1. K2NiF4-type La$_{2}$NiO$_{4}$: MACE-MPA-0 (machine-learned potential) (remark: not the ground state) unit-cell volume 190.1 Å³, number of formula units Z 2, volume per atom 13.58 Å³
2. Nb2WCN2 in Cm: SevenNet-l3i5 (machine-learned potential) unit-cell volume (24 atoms) 265.8 Å³, volume per atom 11.08 Å³
3. Mn2NiCuSb2 in R3m: r²SCAN unit-cell volume (hexagonal axes, Z = 3) 322.6 Å³
4. TiNbPb2As2 in P4mm: PET-OMAD-S (machine-learned potential) unit-cell volume 125.1 Å³, number of atoms in the cell 6